Simulation summary

Rb4CuSi2O7 (space group #2); r2SCAN meta-GGA; nearest neighbours (Si–O): 1.59 Å; nearest neighbours (Cu–O): 1.96 Å; nearest neighbours (Rb–O): 2.79 Å
Cs3Ta(O2)4 (space group #121); r2SCAN meta-GGA (remark: signs depend on the cell's orientation); second-harmonic coefficient (d14): -1.07 pm/V
BaCa2Cu2Ge2 (space group #166); r2SCAN meta-GGA; absorption of a small sphere in water (400 to 700 nm): 13 μm²/μm³; absorption of a small sphere in water (700 to 1350 nm): 2.8 μm²/μm³
Eu2RuRh4B4 (space group #69); r2SCAN meta-GGA; states at the Fermi level: 0.63 per eV per atom